First-principles data

Formula  Functional  Remark  Harmonic Allen-Feldman heat conductivity at 300 K [W/(m·K)]  Coefficient of thermal diffusivity at 300 K [mm²/s]
amorphous 34.2Al2O3·65.8SiO2  r²SCAN+rVV10  a learned potential made the glass; this method failed its lab check; its conductivities tend to be low  1.04  0.519
amorphous Al46Si38Hf16 oxide  r²SCAN+rVV10  a learned potential made the glass; this method failed its lab check; its conductivities tend to be low  0.878  0.410
amorphous 83In2O3·5.7Ga2O3·11.3SiO2  r²SCAN+rVV10  a learned potential made the glass; this method failed its lab check; its conductivities tend to be low  0.762  0.312
amorphous 40WO3·22PbO·38TeO2  r²SCAN+rVV10  a learned potential made the glass; this method failed its lab check; its conductivities tend to be low  0.418  0.213
amorphous 82SiO2·6La2O3·8.7BaO·3.3K2O  r²SCAN+rVV10  a learned potential made the glass; this method failed its lab check; its conductivities tend to be low  0.682  0.381
a-Ge50Si20Se30  r²SCAN+rVV10  a learned potential made the glass; this method failed its lab check; its conductivities tend to be low  0.261  0.168
a-Ge50Si11Se39  r²SCAN+rVV10  a learned potential made the glass; this method failed its lab check; its conductivities tend to be low  0.224  0.151
amorphous 70.1ZnO·29.9In2O3  r²SCAN+rVV10  a learned potential made the glass; this method failed its lab check; its conductivities tend to be low  0.776  0.298